LiBaNpF8 (space group P1, No. 1), 237Np nuclear gamma resonance (NGR) spectrum; r2SCAN meta-GGA; δ(Np) relative to NpAl2 -38 mm/s
Ba2AgNpSe5 (space group Cmc21), 237Np Mössbauer spectrum; r²SCAN+rVV10; δ(Np) relative to NpAl2 -6 mm/s